We ran r²SCAN+U on K2CuUCl8 (P2/m) and found that its energy above the hull (EAH) is 76 meV/atom and its density is 2.82 g/cm³.
We ran r²SCAN+rVV10 on CdCl6Cs2Hg (Fm-3m, cubic) and found that its energy above the hull (EAH) is 7 meV/atom, its cohesive energy is 2.83 eV atom⁻¹, its density is 4.54 g/cm³ and its spin-orbit-corrected formation energy per atom is -1.672 eV atom⁻¹.
We ran r²SCAN+rVV10 on C10H8O4N6 (P-1) and found that its energy above the hull (EAH) is 372 meV/atom, its cohesive energy is 4.98 eV atom⁻¹ and its density is 1.62 g/cm³.
When S2V (P-6m2, hexagonal) is calculated with r²SCAN+rVV10, the energy above the hull (EAH) is 35 meV/atom, the cohesive energy is 4.72 eV atom⁻¹ and the density is 3.32 g/cm³.
When CaCl2CsH (P4/mmm, tetragonal) is calculated with r²SCAN+rVV10, the energy above the hull (EAH) is 49 meV/atom, the cohesive energy is 3.57 eV atom⁻¹ and the density is 3.03 g/cm³.
We ran r²SCAN+U+rVV10 on Cl7Fe2K2 (C2/m, monoclinic) and found that its energy above the hull (EAH) is 98 meV/atom and its density is 2.11 g/cm³.
When Ca2SeCl2 (R-3m) is calculated with r²SCAN+rVV10, the energy above the hull (EAH) is 24 meV/atom, the cohesive energy is 4.55 eV atom⁻¹ and the density is 2.84 g/cm³.
When Cd2UO5 (C2/c) is calculated with r2SCAN meta-GGA, the energy above the hull (EAH) is 22 meV/atom, the cohesive energy is 5.01 eV atom⁻¹, the density is 7.70 g/cm³ and the spin-orbit-corrected formation energy per atom is -2.314 eV atom⁻¹.
When AgB2F8 (C2/m, monoclinic) is calculated with r²SCAN+rVV10, the energy above the hull (EAH) is 27 meV/atom, the cohesive energy is 4.64 eV atom⁻¹ and the density is 3.73 g/cm³.
When F8MgRb6 (Fm-3m, cubic) is calculated with r2SCAN meta-GGA, the energy above the hull (EAH) is 47 meV/atom, the cohesive energy is 3.94 eV atom⁻¹ and the density is 3.50 g/cm³.
We ran r²SCAN+U on FrPu2F8 (C2/m) and found that its energy above the hull (EAH) is 0.0 meV/atom and its density is 7.76 g/cm³.
When Li2CoFeO4 (C2/c) is calculated with r²SCAN+U, the energy above the hull (EAH) is 92 meV/atom and the density is 4.44 g/cm³.
We ran r2SCAN meta-GGA on Cl8Na2Sc3 (Cm, monoclinic) and found that its energy above the hull (EAH) is 30 meV/atom, its cohesive energy is 4.05 eV atom⁻¹ and its density is 2.46 g/cm³.
We ran r²SCAN+rVV10 on CrRb4S4 (P42/nmc, tetragonal) and found that its energy above the hull (EAH) is 16 meV/atom, its cohesive energy is 3.40 eV atom⁻¹ and its density is 3.05 g/cm³.
When F4Np (C2/c) is measured, the density is 6.86 g/cm³ (298 K). When F4Np (C2/c, monoclinic) is calculated with r²SCAN+U, the energy above the hull (EAH) is 0.0 meV/atom and the density is 6.79 g/cm³.
When Y6FeBr10 (P-1) is calculated with r²SCAN+rVV10, the energy above the hull (EAH) is 0.0 meV/atom, the cohesive energy is 4.42 eV atom⁻¹ and the density is 4.51 g/cm³.